DFT results

At the PET-OMAD-S (machine-learned potential) level, cubic sodium lanthanum ruthenium hydride NaLaRuH6 (F-43m) shows a lowest Γ-point phonon frequency excluding acoustic modes (imaginary reported as negative) of 129.3 cm-1.
According to r²SCAN, Ti3Mg2 (R-3m) (-2.4% biaxial strain in the (0001) plane, other dimensions held) has a lowest Γ-point phonon frequency excluding acoustic modes (imaginary reported as negative) of 179.3 cm-1.
According to rVV10, AgSbS16F6 (C2/c) has a lowest Γ-point phonon frequency excluding acoustic modes (imaginary reported as negative) of 23.49 cm-1.
According to PET-OMAD-S (machine-learned potential), tetragonal Sn3Ge2C (I-4m2) has a lowest Γ-point phonon frequency excluding acoustic modes (imaginary reported as negative) of 43.92 cm-1.